Q: What does DFT-r2SCAN give for cubic AlCoTiZn (No. 216)?
A: The energy above the ground-state hull is 100 meV/atom, the cohesion energy is 4.00 eV/atom, the density of states at the Fermi energy is 0.09 per eV per atom, the unenhanced Sommerfeld coefficient γ is 0.88 mJ/(mol K²) and the density is 6.23 g/cm^3.

Task: estimate the DFT-r2SCAN result for CuAg7 (P4/mmm).
Answer: energy above the ground-state hull 32 meV/atom, cohesion energy 2.97 eV/atom, density of states at the Fermi energy 0.26 per eV per atom, unenhanced Sommerfeld coefficient γ 4.96 mJ/(mol K²) and density 10.26 g/cm^3